Simulation summary

[r2SCAN+rVV10] C3H7O8Yb (P-1): hole effective mass at 13° from the a* axis = 33 m_0, effective hole mass 14° away from the [01−1] direction = 44 m_0
[DFT (r2SCAN)] Ra2BiTaO6 (C2/m): hole mass 8° off the c-axis = 0.39 m_0, hole effective mass at 8° from the a* axis = 0.40 m_0, m*h,b = 0.41 m_0
[r2SCAN+rVV10] KHgCl3 (C2/m, #12): m*h,b = 1.1 m_0, effective hole mass 4° away from the [10−1] direction = 6.2 m_0, hole mass 21° off the ab-plane normal = 13 m_0
[r2SCAN+rVV10] RbLiWS4 (P2_1/m, #11): m*h,b = 0.64 m_0, hole effective mass at 13° from the a* axis = 5.0 m_0, hole mass 13° off the c-axis = 15 m_0
[r2SCAN+U] V2O3F (Amm2, #38): hole effective mass along [001] = 1.7 m_0, m*h,b = 2.2 m_0, mh* (∥ a) = 15 m_0
[r2SCAN+rVV10] LiLaSe2 (R-3m): valence-band hole effective mass within the ab plane = 2.1 m_0, hole effective mass along [001] = 0.47 m_0
[r2SCAN+rVV10] Tl2ZnSnTe4 (I-42m, #121): valence-band hole effective mass within the ab plane = 0.31 m_0, hole effective mass along [001] = 2.4 m_0
[DFT (r2SCAN)] Li3AgPu2S6 (C2/m, #12): effective hole mass 12° away from the [10−1] direction = 0.85 m_0, m*h,b = 1.0 m_0, effective hole mass 13° away from the [101] direction = 3.5 m_0
[DFT (r2SCAN)] Ba(SeH)F (Amm2, #38): m*h,b = 0.39 m_0, hole effective mass along [001] = 2.3 m_0, mh* (∥ a) = 2.5 m_0
[DFT (r2SCAN)] orthorhombic gadolinium molybdate: mh* (∥ a) = 38 m_0
[DFT (r2SCAN)] CsYP2O7 (P21/c): m*h,b = 9.0 m_0, hole mass 9° off the ab-plane normal = 10 m_0, hole band mass in a direction inclined at 9° to [100] = 41 m_0
[DFT (r2SCAN)] RbLi(BH4)2 (Cmc21): hole effective mass along [001] = 5.3 m_0, mh* (∥ a) = 11 m_0, m*h,b = 16 m_0